DFT results

Sr3W2O9 in C2/c, at 300 K by r2SCAN → phonon thermal conductivity (κph) 1.7 W/(m·K), isotope-pure lattice thermal conductivity (LTC) 1.7 W/(m·K), lattice thermal conductivity including grain-boundary scattering (100 nm grains) 1.6 W/(m·K), phononic thermal diffusivity 0.67 mm²/s, isochoric heat capacity per unit volume 2.51 MJ/(m³ K), specific-heat-weighted anharmonic phonon linewidth in percent of frequency 4.3
monoclinic TlRb2TeS in P2_1/m, #11 by r²SCAN+rVV10 → modulus of the sulfur nuclear quadrupole coupling e²Qq/h 18.7 MHz, frequency of the uppermost S NQR line 9.37 MHz
tetragonal Ni4ScGe2 in P4_2/mnm, #136, C at an interstitial site by r2SCAN → C binding energy (one added atom) -1.68 eV, volume change on inserting one C atom 8.5 Å³, change in total magnetic moment of the cell on adding one C atom 0.00 μB
Ti6N in P-31m by GFN1-xTB (tight binding) → lowest zone-center optical phonon frequency (negative if imaginary) 164.5 cm⁻¹